* YScO2S [P4mm], holes: HSE06 + SOC thermopower S with 1e+18 carriers/cm³ at 900 K 824 uV/K, thermopower S with 1e+19 carriers/cm³ at 900 K 626 uV/K, thermopower S with 1e+20 carriers/cm³ at 900 K 428 uV/K, thermopower S with 1e+21 carriers/cm³ at 900 K 231 uV/K
* rhombohedral Sr4HfO6 [R-3c]: r2SCAN m_h (∥ ab) 5.3 m0, c-axis hole effective mass 5.4 m0
* CsMgP [P4/nmm]: r2SCAN+rVV10 formation energy relative to the convex hull 0.0 meV/atom, cohesion energy 2.86 eV atom⁻¹, density 3.67 g/cm^3
* Lu2Se2S [Immm]: HSE06+D3 E_f -2.13 eV atom⁻¹
* ZnInAlS4 [I-4]: r2SCAN Froehlich coupling parameter of the electron polaron 0.786, electron-polaron binding energy E_b 30 meV, electron polaron effective mass 0.31 m0, mean longitudinal optical phonon energy 37 meV
* monoclinic Zr4C2ON [P2/m]: r2SCAN elastic stiffness constant C11 434 GPa, elastic stiffness constant C12 123 GPa, elastic stiffness constant C13 136 GPa, elastic stiffness constant C22 446 GPa, elastic stiffness constant C23 135 GPa, elastic stiffness constant C33 401 GPa
* orthorhombic Co2NiAgAl4 [Cmmm]: PBEsol Θ_D (elastic) 479.6 K
* stibnite Sb2S3 [Pnma], isolated sheet, 1L nanosheet: rev-vdW-DF2 energy of cleavage 0.51 J/m²